{"formula": "C2 Nb1 Ta2 Ti1", "sg": "Pm", "xc": "MACE-MPA-0 (machine-learned potential)", "volume of the unit cell [Å³]": 82.22, "number of formula units Z": 1, "volume per atom [Å³]": 13.70}
{"formula": "La3YZn3Ga", "sg": "R3m", "xc": "DFT (r2SCAN)", "cell volume V (hexagonal axes) [Å³]": 613.5, "number of formula units Z": 3}
{"formula": "O6 Sr2 Ta1 Tc1", "sg": "Fm-3m", "xc": "DFT (PBEsol)", "volume of the unit cell [Å³]": 503.6, "number of atoms in the cell": 40}
{"formula": "As1 Ir1 Te1", "sg": "Pca21", "xc": "BEEF-vdW", "unit cell volume [Å³]": 247.6, "number of atoms in the cell": 12}
{"formula": "Bi2 Hg1 S4", "sg": "C2/m", "xc": "r2SCAN+rVV10", "conventional cell volume (14 atoms) [Å³]": 383.9}
{"formula": "Cd3 N4 Ti5", "sg": "P63/mmc", "xc": "DFT (r2SCAN)", "unit cell volume (Z = 2) [Å³]": 307.9, "volume per atom [Å³]": 12.83}
{"formula": "Br6 Rb1 Ta1", "sg": "F-43m", "xc": "HSEsol", "cell volume [Å³]": 1168, "number of formula units Z": 4, "volume per atom [Å³]": 36.49}
{"formula": "Ge5 O1 Se4", "sg": "P63/mmc", "xc": "r2SCAN+rVV10", "cell volume V [Å³]": 471.2, "number of formula units Z": 2}
{"formula": "rocksalt zirconium(III) nitride", "xc": "DFT (r2SCAN)", "unit cell volume (8 atoms) [Å³]": 96.22, "volume per atom [Å³]": 12.03}
{"formula": "Br3 I1 Si1 Zn4", "sg": "P-43m", "xc": "DFT (LDA)", "unit cell volume [Å³]": 243.4, "number of atoms in the cell": 9}
{"formula": "As2 Cu3 O8", "sg": "P-1", "xc": "HSEsol", "remark": "not the ground state", "unit cell volume [Å³]": 151.0, "number of formula units Z": 1}
{"formula": "Bi3 Sb1", "sg": "R3m", "xc": "r2SCAN+D4", "volume of the conventional unit cell (hexagonal axes) [Å³]": 416.0, "number of atoms in the cell": 12}
{"formula": "Al2 Cl1 I1 Se2", "sg": "Cm", "xc": "r2SCAN+rVV10", "unit cell volume [Å³]": 355.7, "number of formula units Z": 2, "volume per atom [Å³]": 29.64}
{"formula": "TaNb5N6", "sg": "P-6m2", "xc": "DFT (r2SCAN)", "unit cell volume (12 atoms) [Å³]": 127.7}
{"formula": "In2GaAlS6", "sg": "Cm", "xc": "DFT (PBE)", "unit-cell volume (20 atoms) [Å³]": 434.2}
{"formula": "Bi1 Ca2 Mg2 P2 Sb1 Sr2", "sg": "Cm", "xc": "DFT (PBEsol)", "conventional cell volume [Å³]": 563.4, "number of atoms in the cell": 20}